Calculations on C49 TiSi2 (Cmcm) with DFT (r2SCAN) yield an elastic constant C11 of 291 GPa, an elastic constant C12 of 62.2 GPa, an elastic constant C13 of 103 GPa, an elastic constant C22 of 197 GPa, an elastic constant C23 of 58.3 GPa and an elastic constant C33 of 327 GPa. With PET-MAD-S 1.6 (machine-learned potential), we obtain for orthorhombic Ba3 Mg1 Sr5 (Imm2) an enthalpy of formation of 0.04 eV atom⁻¹.